Simulation summary

Task: estimate the r²SCAN result for La4Ag3 (space group I4/mmm).
Answer: shear modulus μ 17.6 GPa, E-modulus 45.5 GPa, Poisson ratio (ν) 0.29, density 7.03 g/cm³, bulk modulus of elasticity 37.0 GPa and universal anisotropy index (5G_V/GR + KV/KR − 6) 0.64

Q: What does GGA-PBEsol give for LiCaPdAgSb2 (space group R3m)?
A: The shear modulus μ is 17 GPa and the E-modulus is 46 GPa.

Task: estimate the r²SCAN result for MnRuSn4 (space group I422).
Answer: shear modulus μ 59 GPa and E-modulus 147 GPa

Q: What does r²SCAN give for Ni3PtAl4 (space group R3)?
A: The shear modulus μ is 87.4 GPa, the E-modulus is 225 GPa, the Poisson ratio (ν) is 0.29, the density is 7.83 g/cm³, the bulk modulus of elasticity is 177 GPa and the universal anisotropy index (5G_V/GR + KV/KR − 6) is 0.05.

Q: What does r²SCAN give for CaRh3ZnGa (space group P-6m2)?
A: The shear modulus μ is 51.2 GPa, the E-modulus is 137 GPa, the Poisson ratio (ν) is 0.33, the density is 7.91 g/cm³, the bulk modulus of elasticity is 134 GPa and the universal anisotropy index (5G_V/GR + KV/KR − 6) is 0.44.

Task: estimate the r²SCAN result for La4O4SeS2 (space group Amm2).
Answer: shear modulus μ 35 GPa and E-modulus 93 GPa

Q: What does r²SCAN+rVV10 give for Ag2AsSe3 (space group P2_1/c)?
A: The shear modulus μ is 12 GPa and the E-modulus is 24 GPa.

Q: What does GGA-PBEsol give for Mg6BeB2 (space group P31m)?
A: The shear modulus μ is 37 GPa and the E-modulus is 90 GPa.

Q: What does r²SCAN+rVV10 give for LiNO2·H2O (space group P2_1/c)?
A: The shear modulus μ is 9.7 GPa, the E-modulus is 25.6 GPa, the Poisson ratio (ν) is 0.32, the density is 1.72 g/cm³, the bulk modulus of elasticity is 20.4 GPa and the universal anisotropy index (5G_V/GR + KV/KR − 6) is 4.8.
In the lab, LiNO2(H2O) (phase not stated) shows a density of 1.615 g/cm³ (273 K).

Q: What does r²SCAN give for calcium pyroselenite (space group Pbca)?
A: The shear modulus μ is 25.1 GPa, the E-modulus is 60.2 GPa, the Poisson ratio (ν) is 0.20, the density is 3.82 g/cm³, the bulk modulus of elasticity is 32.4 GPa and the universal anisotropy index (5G_V/GR + KV/KR − 6) is 0.56.

Task: estimate the r²SCAN result for Ca3La3Si4 (space group Amm2).
Answer: shear modulus μ 40.7 GPa, E-modulus 97.7 GPa, Poisson ratio (ν) 0.20, density 3.94 g/cm³, bulk modulus of elasticity 54.1 GPa and universal anisotropy index (5G_V/GR + KV/KR − 6) 0.13

Task: estimate the r²SCAN result for CuNiCoS4 (space group Imma).
Answer: shear modulus μ 52.2 GPa, E-modulus 137 GPa, Poisson ratio (ν) 0.31, density 4.83 g/cm³, bulk modulus of elasticity 119 GPa and universal anisotropy index (5G_V/GR + KV/KR − 6) 0.02

Q: What does r²SCAN+rVV10 give for Sb2TeSe2 (space group R3m)?
A: The shear modulus μ is 20.9 GPa, the E-modulus is 52.0 GPa, the Poisson ratio (ν) is 0.24, the density is 6.05 g/cm³, the bulk modulus of elasticity is 30.7 GPa and the universal anisotropy index (5G_V/GR + KV/KR − 6) is 1.6.

Q: What does r²SCAN give for Ba3SrGa3 (space group P6_3/mmc)?
A: The shear modulus μ is 12.2 GPa, the E-modulus is 31.1 GPa, the Poisson ratio (ν) is 0.27, the density is 4.84 g/cm³, the bulk modulus of elasticity is 22.6 GPa and the universal anisotropy index (5G_V/GR + KV/KR − 6) is 0.96.

Q: What does r²SCAN give for Y4Pt (space group I4/m)?
A: The shear modulus μ is 22.7 GPa, the E-modulus is 59.6 GPa, the Poisson ratio (ν) is 0.31, the density is 6.40 g/cm³, the bulk modulus of elasticity is 52.3 GPa and the universal anisotropy index (5G_V/GR + KV/KR − 6) is 3.6.

Task: estimate the r²SCAN result for IrPtAl2 (space group Cmmm).
Answer: shear modulus μ 104 GPa, E-modulus 270 GPa, Poisson ratio (ν) 0.30, density 13.2 g/cm³, bulk modulus of elasticity 228 GPa and universal anisotropy index (5G_V/GR + KV/KR − 6) 0.55